{"formula": "RbLi2TeCl", "sg": "I4mm", "xc": "r2SCAN + spin-orbit coupling", "hole-band spin splitting [meV]": 0.00, "spin-orbit-induced spin splitting in the conduction band [meV]": 0.00}